Computed values

formula, space group, functional, result
orthorhombic InK2LiP2, #72, r2SCAN+rVV10, calculated Kane energy of the transition across the least direct gap 2.18 eV; calculated height of the onset of absorption above the band gap 0.18 eV
tetragonal Ca4CdO5, #129, DFT-r2SCAN, calculated Kane energy of the transition across the least direct gap 0.15 eV
tetragonal Cu2MoTe4, #121, r2SCAN+rVV10, calculated Kane energy of the transition across the least direct gap 0.39 eV
NaSnN, P63mc, DFT-r2SCAN, calculated Kane energy of the transition across the least direct gap 2.54 eV; calculated height of the onset of absorption above the band gap 0.43 eV